PBEsol run on Li5Pt [#123] finished: density of electronic states g(E) within roughly 0.2 eV on either side of the Fermi level = 0.355 states/eV per atom
r2SCAN+rVV10 run on orthorhombic rubidium trisulfide (100) grown on cubic magnesium sulfide (100) finished: interfacial work of separation = 0.305 J/m^2, shortest distance across the interface = 2.49 angstrom, interface dipole = -0.225 eV
r2SCAN run on RbCrSe2 [#160] finished: in-plane (ab) electron effective mass = 0.43 m0, electron effective mass along c = 0.88 m0
r2SCAN run on Pt9CuGa2 [#123] finished: spectral position of the reflectivity minimum = 740 nm, reflectance at the dip = 57 %
r2SCAN run on La2Mg3Ni2In [#8] finished: K0 = 58 GPa
r2SCAN run on Ca2ZrSi4O12 [#11] finished: ε(0) = 9.8
r2SCAN run on Ti10Ga3Sb3 (115) [#42] finished: surface energy σ = 1.70 J/m^2
r2SCAN with spin–orbit coupling run on C10H8N2O5 [Ima2] finished: spin splitting ΔEVB = 0.00 meV, spin-splitting energy ΔE (CB) = 0.00 meV